First-principles data

Within PBE, cubic CaLaTl2 (Fm-3m) is found to have a cell volume of 494.2 Å³ and a number of formula units Z of 4.
Within r2SCAN, monoclinic Hg9Te (P2_1) is found to have a cell volume (Z = 2) of 596.8 Å³.
monoclinic NiPtSi2Se2 (Pm) was studied in r2SCAN+rVV10, where its cell volume equals 101.2 Å³, its number of atoms in the cell equals 6 and its volume per atom equals 16.86 Å³.
Within r2SCAN, orthorhombic CeIn (Pmmm) is found to have a cell volume (Z = 1) of 57.20 Å³.
Within r2SCAN+rVV10, monoclinic ZnTiNb2O8 (P2) is found to have a cell volume (12 atoms) of 131.3 Å³.
Within HSE06, tetragonal HfTiZr6Pd4 (I4mm) is found to have a cell volume of 466.8 Å³, a number of formula units Z of 2 and a volume per atom of 19.45 Å³.
tetragonal W8Hg (I4/mmm) was studied in PET-MAD-S 1.6 (machine-learned potential), where its cell volume equals 296.2 Å³ and its number of formula units Z equals 2.
tetragonal U2PdC2 (I4/mmm) was studied in r2SCAN (remark: doubtful), where its cell volume equals 159.3 Å³ and its number of formula units Z equals 2.